Compound & Space group & System & Theory & Remark & Result \\
\hline
tetragonal CaFe$_2$Si$_2$B & P4/mmm, no. 123 & - & r²SCAN & - & silicon electric field gradient (V$_{zz}$) 1.84 ×10²¹ V/m²; asymmetry parameter η of the Si EFG tensor 0.00; boron electric field gradient (V$_{zz}$) 1.69 ×10²¹ V/m²; asymmetry parameter η of the B EFG tensor 0.00; unsigned quadrupole coupling constant (QCC) of B 1.66 MHz; frequency of the uppermost B NQR line 0.828 MHz \\
monoclinic ordered AgGaTe$_{1.5}$S$_{0.5}$ & C2, no. 5 & - & HSE06 + spin-orbit coupling & - & S (undoped, highest-σ direction, 900 K) -548 μV/K; undoped Seebeck coefficient along the second-best conducting direction at 900 K -426 μV/K; intrinsic thermopower along the third most conductive direction at 900 K -507 μV/K \\
triclinic strontium tungsten nitride (SrWN$_3$) & P1, no. 1 & - & r2SCAN+rVV10 & - & elastic shear modulus 62 GPa; elastic modulus (E) 157 GPa \\
tetragonal intermetallic Sr$_2$Pt$_4$ZnSn$_3$ & P$\bar{4}$m2, no. 115 & - & r²SCAN & - & DOS(E$_F$) (with SOC) 0.48 per eV per atom \\
tetragonal lanthanum palladium platinum germanide (La$_2$Pd$_3$PtGe$_4$) & P$\bar{4}$m2, no. 115 & - & r²SCAN & - & ρλ product along the least favorable axis 32.9 ×10⁻¹⁶ Ω m² \\
CdCuO2 & I-42d & - & r²SCAN & - & volumetric mass density 6.354 g cm⁻³; average nearest-neighbour interatomic distance 2.011 angstrom; cell parameter a 4.719 angstrom; unit-cell parameter c 9.763 angstrom; avg. NN distance at the Cu site (4 neighbors) 1.948 angstrom \\
monoclinic intermetallic Ca$_2$GaAl$_2$ & C2/m, no. 12 & - & r²SCAN & - & real part ε$_1$ of the complex permittivity for 633 nm light 2.0; imaginary part of the relative permittivity at 633 nm 22 \\
half-Heusler LaPdBi & - & - & r2SCAN and r2SCAN+rVV10 & - & wavenumber of the highest-lying longitudinal polar phonon 138 cm-1 \\
monoclinic LaAgGeTe$_3$ & P2$_1$/m, no. 11 & - & r2SCAN+rVV10 & - & silver electric field gradient (V$_{zz}$) 1.81 ×10²¹ V/m²; asymmetry parameter η of the Ag EFG tensor 0.13; lanthanum electric field gradient (V$_{zz}$) 5.47 ×10²¹ V/m²; asymmetry parameter η of the La EFG tensor 0.82; unsigned quadrupole coupling constant (QCC) of La 27.3 MHz; frequency of the uppermost La NQR line 5.42 MHz \\
monoclinic yttrium hafnium nitride (Y$_2$Hf$_2$N$_3$) & C2/m, no. 12 & (010) face, thickness t = 5.0 Å & GGA-PBEsol & - & surface formation energy 2.12 J m-2 \\
cubic zirconium nickel antimonide (Zr$_3$Ni$_3$Sb$_4$) & I$\bar{4}$3d, no. 220 & - & r2SCAN + spin-orbit coupling & The undoped crystal's own electrons and holes change the coefficient by 10 μV/K or more up to 10¹⁹ per cm³ at 600 K and up to 10²⁰ at 900 K, and the second set's often at heavier doping and lower temperature too. Those values, of which some even have their sign reversed, hang on the gap, and on giving electrons and holes the same relaxation time. HSE06 gives these bands a gap of 0.55 eV & intrinsic conductivity per unit relaxation time (σ/τ) at T = 300 K 0.00035 ×10¹⁸ per Ω m s; intrinsic conductivity per unit relaxation time (σ/τ) at T = 600 K 0.11 ×10¹⁸ per Ω m s; intrinsic conductivity per unit relaxation time (σ/τ) at T = 900 K 0.83 ×10¹⁸ per Ω m s \\
tetragonal Si$_2$BP & I$\bar{4}$2d, no. 122 & - & r2SCAN + spin-orbit coupling & The undoped crystal's own electrons and holes change the coefficient by 10 μV/K or more up to 10¹⁸ per cm³ at 600 K and up to 10¹⁹ at 900 K, and the second set's often at heavier doping and lower temperature too. Those values hang on the gap, and on giving electrons and holes the same relaxation time. r2SCAN usually makes a gap too narrow. HSE06 gives these bands a gap of 0.93 eV & intrinsic conductivity per unit relaxation time (σ/τ) at T = 300 K 6.8e-05 ×10¹⁸ per Ω m s; intrinsic conductivity per unit relaxation time (σ/τ) at T = 600 K 0.042 ×10¹⁸ per Ω m s; intrinsic conductivity per unit relaxation time (σ/τ) at T = 900 K 0.48 ×10¹⁸ per Ω m s \\